Simulation summary

Na3Pb2La3Se8 (space group C222, orthorhombic) by r²SCAN → net magnetic moment 0.00 μB/formula unit
Hf2Ti3As2 (space group C2/m, monoclinic) by r²SCAN → magnetic moment 0.00 μB/formula unit
V5Al2 (space group C2/m, monoclinic) by r²SCAN → magnetic moment per formula unit 0.00 μB
Ca3SbBO3 (space group P63/mmc, hexagonal) by r²SCAN → magnetic moment 0.00 μB/formula unit
NiSeS (space group P213, cubic) by r²SCAN → magnetic moment per formula unit 0.00 μB
ScMoO3 (space group R32, rhombohedral) by r2SCAN+U → magnetic moment per formula unit 0.00 μB
CaBiI (space group P4/nmm, tetragonal) by optB86b-vdW → net moment 0.00 μB/formula unit
CeSI (space group Pbca, orthorhombic) by PBEsol+SOC → magnetic moment per formula unit 0.91 μB
Sr2SF2 (space group P-3m1, trigonal) by PBE0 → magnetic moment 0.00 μB/formula unit
CsVF6 (space group P42/mcm, tetragonal) by r²SCAN → total magnetic moment per formula unit 0.00 μB
Ni2Si (space group P-62m, hexagonal) by r²SCAN → magnetic moment 0.00 μB per formula unit
ThZr2N4 (space group Fd-3m, cubic) by r2SCANh → net magnetic moment 0.00 μB/formula unit